Calculated properties

At the r2SCAN meta-GGA level, orthorhombic TiWMo2Si2Ge6 (Imm2) shows a heat of formation of -0.14 eV/atom.
According to r2SCAN meta-GGA, tetragonal Ca4YS5 (I4/mmm) has a theoretical energy band gap of 0.00 eV.
According to r2SCAN meta-GGA, the (110) surface of Sc4RuPd3 (P4/mmm) (6.8 Å film) has a work function Φ of 3.89 eV.
According to r2SCAN meta-GGA, the 193Ir Mössbauer spectrum of Mg3Ir2Cu (Cmmm) has an iridium isomer shift referenced to metallic iridium of -0.29 mm/s.
At the r²SCAN + SOC level, free carriers (electrons) in orthorhombic BaMgTe2O7 (Ama2) shows a highest power factor normalised by the relaxation time at 300 K of 9.2 ×10¹⁰ W/(m K² s), a highest power factor normalised by the relaxation time at 600 K of 18 ×10¹⁰ W/(m K² s) and a highest power factor normalised by the relaxation time at 900 K of 24 ×10¹⁰ W/(m K² s).
At the r²SCAN+rVV10 level, the (10-4) surface plane of monoclinic ReO2F3 (P2_1/c) (outermost layer OF (out of ReO2F2), subsurface ReOF (out of ReO2F2) and F) shows an outward shift δz of outer O atoms with respect to mid-slab of -0.02 Å and an outward shift δz of outer F atoms with respect to mid-slab of 0.01 Å.
According to r²SCAN+rVV10, rhombohedral HgAsP (R3m) has a stiffness coefficient c11 of 101 GPa, a stiffness coefficient c12 of 22.6 GPa, a stiffness coefficient c13 of 11.4 GPa, a stiffness coefficient c33 of 28.7 GPa, a stiffness coefficient c44 of 4.7 GPa and a stiffness coefficient c14 of 1.0 GPa.
According to r²SCAN+rVV10, trigonal PrCrTeO6 (P-31c) (remark: 4f moments left out) has a magnetic moment of 0.00 Bohr magnetons per atom.
According to MACE-MPA-0 (machine-learned potential), monoclinic GaAlN2 (Cm) has a volume of 11.2 Å^3/atom.
At the r2SCAN meta-GGA level, a defect pair of a substitutional phosphorus atom and a substitutional carbon atom (P_Si–C_Si) in Si shows a complex binding energy for C_Si× + P_Si• -> (C_Si-P_Si)• (isolated defects minus complex) of -0.69 eV.
At the r2SCAN meta-GGA level, SrRh2Ge2 (I4/mmm) shows an electronic density of states at the Fermi level N(E_F) of 0.27 per eV per atom.
At the r2SCAN meta-GGA level, hexagonal Au10In3 (P6_3/m) shows a perceptual lightness L* of 84, an a* (CIELAB colour) of 6, a b* coordinate in CIELAB colour space of 2 and a colour coordinate C* (CIELAB) of 6.